Computed values

| Formula | Space group | Theory | Result |
|---|---|---|---|
| BaIn2O4 | #62 | r2SCAN | electronic part of the relative permittivity (ε_el) 4.43; lattice contribution to the static dielectric constant 9.63; refraction index 2.11; birefringence 0.053; normal-incidence reflectivity from ε_∞ 0.127; clamped-ion polarisability 12.7 Å³ per formula unit |
| LaAu8Zn4 | #139 | r2SCAN | small-sphere absorption in water over the 400–700 nm range 24 μm²/μm³; small-sphere absorption in water over the 700–1350 nm range 2.8 μm²/μm³ |
| Ti2NiPt2CuAl2 | #115 | r2SCAN | abs(m_spin) on Ni (SOC) 0.37 μ_B |
| Cd3Te2S | #156 | r²SCAN+rVV10 | number of 3p electrons per sulfur atom in filled states 5.2; VBM-referenced center of mass of the occupied S 3p partial DOS -2.85 eV |
| La3Cu2In | #123 | r2SCAN | DOS at the Fermi level 0.80 per eV per atom |
| CoIrF6 | R-3 | r²SCAN+U | vibrational free energy at 50 K 55 meV/atom; vibrational free energy at 100 K 53 meV/atom; vibrational free energy at 200 K 41 meV/atom; vibrational free energy at 298 K 21 meV/atom; vibrational free energy at 600 K -79 meV/atom; vibrational free energy at 1000 K -268 meV/atom |
| LuCoSi | #129 | HISS | volume 16.3 Å³/atom |
| MgSnF4 | #5 | r²SCAN+rVV10 | volume 13.7 Å³/atom |
| V3S4 | #12 | r²SCAN+U | magnetization M 0.00 μ_B/atom |
| Ti5Nb2Rh | Fmm2 | r2SCAN | DOS at the Fermi level 1.30 per eV per atom |
| Ac2FeIrO8 | #2 | r²SCAN+U | E above hull 173 meV/atom; theoretical density 8.34 g/cm3; SOC-corrected formation energy -2.121 eV/atom |
| Ir3Te8 | #148 | r²SCAN+rVV10 | volume 24.5 Å³/atom |